First-principles data

Formula	Symmetry	System	Method	Remark	Result
Sr2Pt2Ag	Immm	-	r²SCAN	-	formation energy from the elements -0.7 eV/atom
Tb4PdGa12	Im-3m	-	r²SCAN	-	shear modulus μ 59.9 GPa; Young modulus 146 GPa; Poisson ratio 0.22; ρ_calc 8.31 g/cm3; bulk modulus 87.2 GPa; AU 0.01
WAg2Cu	I4/mmm	-	GGA-PBEsol	-	lowest Γ-point phonon frequency excluding acoustic modes (imaginary reported as negative) 120.5 cm-1
CaMgGe2	Pnma	-	r²SCAN	-	ρ × λ (worst axis) 55.0 ×10⁻¹⁶ Ω m²
RuPt	P4/mmm	+3.38% [001]/[100] shear strain	GGA-PBEsol	-	average DOS within approximately ±0.2 eV of the Fermi level 1.343 states/eV per atom; average band velocity magnitude at EF 4.806 10⁵ m/s; strain energy 11.77 meV/atom; shear stress 7.718 GPa
BaEuH2Cl2	Imma	-	vdW-DF2	-	aggregate compressional wave velocity VP 3.737 km/s; vt (polycrystal) 2.082 km/s; Debye temperature from elastic wave velocities 244.9 K
PtCoO2 on AlGaN2(000-1)	-	-	r²SCAN	-	interfacial energy σ -2.25 J m⁻²
rhombohedral BaTiO3	R3m	Nb on Ti's site	HSE	further charges may be stable	free-to-bound emission linewidth at 300 K (hole capture in charge state 0) 0.62 eV